Simulation summary

Compound & Space group & Functional & Remark & Result \\
\hline
tetragonal AgInS$_2$ & - & WC & doubtful: it includes the strain energy of another functional's geometry & formation energy per atom -0.42 eV atom⁻¹ \\
Ag3MnI2F6 & C2/m & r2SCAN+U & - & abs(C$_Q$) for I 507 MHz; highest pure quadrupole resonance frequency of iodine 152 MHz \\